Task: estimate the rMS-RPBEl result for Ca2MnO3 (Immm, No. 71) (remark: other calculations of this phase find no net moment).
Answer: total spin moment per formula unit 3.20 μB

Task: estimate the r²SCAN+rVV10 result for Na2PtCl6 (R-3, No. 148).
Answer: total spin moment per formula unit 0.00 μB

Q: What does r2SCAN give for LaTiO3 (P3m1, No. 156) (remark: another spin order may be lower)?
A: The total spin moment per formula unit is 1.0 μB.

Task: estimate the r²SCAN+rVV10 result for Ca2NiIrN2 (I4/mmm, No. 139).
Answer: total spin moment per formula unit 0.00 μB

Task: estimate the LDA result for LaCrGe3 (P63/mmc) (remark: other calculations of this phase find no net moment).
Answer: total spin moment per formula unit 1.25 μB

Q: What does r2SCAN give for NdRh2P (Cmcm, No. 63) (remark: 4f moments left out)?
A: The total spin moment per formula unit is 0.00 μB.

Q: What does r2SCAN give for WCo5Ir2B2 (C2/m, No. 12) (remark: the magnetic order is undecided)?
A: The total spin moment per formula unit is 7.49 μB.

Task: estimate the HSE06 result for BaOsSbO6 (P312) (remark: another spin order may be lower).
Answer: total spin moment per formula unit 3.00 μB

Task: estimate the r²SCAN+D4 result for Si3I3Cl5 (P1).
Answer: total spin moment per formula unit 0.00 μB

Q: What does PBEsol give for Hf3Zr2MnGaSb2 (Amm2) (remark: another spin order may be lower)?
A: The total spin moment per formula unit is 3.24 μB.

Q: What does revPBE give for sursassite Mn2Al3Si3O11(OH)3 (remark: in its own antiferromagnetic order)?
A: The total spin moment per formula unit is 0.00 μB.

Task: estimate the r2SCAN result for Rb4CaNp3O12 (Im-3m, No. 229).
Answer: total spin moment per formula unit 0.00 μB

Task: estimate the r²SCANh result for LaMoN3 (Pna21).
Answer: total spin moment per formula unit 0.00 μB

Q: What does r2SCAN give for LiLaLuBiO6 (P21, No. 4)?
A: The total spin moment per formula unit is 0.00 μB.

Q: What does r2SCAN give for SrV2CrO7 (Pmmn) (remark: another spin order may be lower)?
A: The total spin moment per formula unit is 4.00 μB.

Q: What does r2SCAN give for RbSrPd4Tl2 (C2/c, No. 15)?
A: The total spin moment per formula unit is 0.00 μB.

Q: What does r2SCAN give for HfZrCoRh (F-43m, No. 216)?
A: The total spin moment per formula unit is 1.7 μB.

Task: estimate the r2SCAN result for Mn2AlO5(OH) (Pmn21, No. 31).
Answer: total spin moment per formula unit 0.00 μB

Q: What does r²SCAN+rVV10 give for K2PuSnBr8 (P2/m, No. 10)?
A: The total spin moment per formula unit is 0.00 μB.

Task: estimate the PBEsol result for Ta2MoFe6 (R-3m) (remark: the magnetic order is undecided).
Answer: total spin moment per formula unit 1.55 μB

Task: estimate the PBEsol result for Pr23Os7Tl4 (P63mc, No. 186) (remark: 4f moments left out).
Answer: total spin moment per formula unit 0.00 μB

Q: What does r2SCAN give for Zr2CuSi (P4/mbm, No. 127)?
A: The total spin moment per formula unit is 0.00 μB.

Q: What does r²SCAN+D4 give for CoB (Pnma)?
A: The total spin moment per formula unit is 0.00 μB.

Task: estimate the HSE06 result for BaSr3Te4 (Pm-3m, No. 221).
Answer: total spin moment per formula unit 0.00 μB